Calculated properties

* GeTe (space group R-3m, no. 166): r2SCANh cell volume V (hexagonal axes) 367.9 Å³, number of formula units Z 6
* AsGa$_{3}$PSb (space group Cm, no. 8): SOGGA unit-cell volume 561.7 Å³, number of atoms in the cell 24
* CMgTi$_{2}$ (space group R-3m, no. 166): SevenNet-0 (machine-learned potential) cell volume V (hexagonal axes) 185.7 Å³, number of atoms in the cell 12
* AlNaZn$_{3}$ (space group P6/mmm, no. 191): PBE unit cell volume 182.9 Å³, number of atoms in the cell 10, volume per atom 18.29 Å³